Simulation summary

With r2SCAN+rVV10, we obtain for P-3m1 Ge2Sb2Te5(0001) on Pca21 ZrO2(100) a W$_{sep}$ of 0.35 J m⁻², a shortest film–substrate distance of 3.17 angstrom and an interfacial dipole of -0.41 eV.
With r2SCAN+rVV10, we obtain for Pm$\bar{3}$m BaZrO$_{3}$(100) deposited on P6$_{3}$mc CuI(10$\bar{1}$0) a W$_{sep}$ of 0.734 J m⁻², a shortest film–substrate distance of 1.84 angstrom and an interfacial dipole of -2.46 eV.
With r2SCAN+rVV10, we obtain for Pnma CaTiO3(001) on I-42d CuInS2(110) a W$_{sep}$ of 1.10 J m⁻², a shortest film–substrate distance of 2.19 angstrom and an interfacial dipole of -1.09 eV.
Calculations on Pm$\bar{3}$m TiRu(110) deposited on Fm$\bar{3}$m Rh(110) with r2SCAN+rVV10 yield a W$_{sep}$ of 5.04 J m⁻², a shortest film–substrate distance of 2.39 angstrom and a contact potential difference V$_{CPD}$ of 0.02 eV.
Calculations on Pnma Sb$_{2}$Se$_{3}$(100) deposited on P$\bar{4}$m2 InGaP$_{2}$(100) [zincblende (110)] with r2SCAN+rVV10 yield a W$_{sep}$ of 0.40 J m⁻², a shortest film–substrate distance of 2.81 angstrom and an interfacial dipole of -0.31 eV.
With r2SCAN+rVV10, we obtain for R$\bar{3}$m PtTe(0001) deposited on P$\bar{3}$m1 PtTe$_{2}$(0001) a W$_{sep}$ of 0.684 J m⁻², a shortest film–substrate distance of 3.49 angstrom and a contact potential difference V$_{CPD}$ of 0.374 eV.
Calculations on Fm$\bar{3}$m Pt(111) deposited on P$\bar{3}$m1 SiTe$_{2}$(0001) with r2SCAN+rVV10 yield a W$_{sep}$ of 1.99 J m⁻², a shortest film–substrate distance of 2.52 angstrom and a contact potential difference V$_{CPD}$ of 0.811 eV.
Calculations on P6$_{3}$/mmc Mo$_{2}$GaC(10$\bar{1}$0) deposited on Fm$\bar{3}$m HfN(100) with r2SCAN+rVV10 yield a W$_{sep}$ of 2.71 J m⁻², a shortest film–substrate distance of 2.15 angstrom and a contact potential difference V$_{CPD}$ of 2.07 eV.
With r2SCAN+rVV10, we obtain for Fd$\bar{3}$m La$_{2}$Hf$_{2}$O$_{7}$(110) deposited on P2$_{1}$/c As$_{2}$Se$_{3}$(010) a W$_{sep}$ of 0.33 J m⁻², a shortest film–substrate distance of 2.65 angstrom and an interfacial dipole of -0.11 eV.
Calculations on I4$_{1}$/amd YSi$_{2}$(103) deposited on R$\bar{3}$m As(0001), fit 2 with r2SCAN+rVV10 yield a W$_{sep}$ of 0.554 J m⁻², a shortest film–substrate distance of 2.45 angstrom and a contact potential difference V$_{CPD}$ of -0.0322 eV.
Calculations on P42/mnm MgF2(110) on Pn-3m SiC2N4(110) with r2SCAN+rVV10 yield a W$_{sep}$ of 0.139 J m⁻², a shortest film–substrate distance of 2.19 angstrom and an interfacial dipole of 2.38 eV.
Calculations on R$\bar{3}$c Ni$_{3}$C(11$\bar{2}$3) deposited on Fm$\bar{3}$m Cu(100), fit 2 with r2SCAN+rVV10 yield a W$_{sep}$ of 3.79 J m⁻², a shortest film–substrate distance of 2.01 angstrom and a contact potential difference V$_{CPD}$ of 0.548 eV.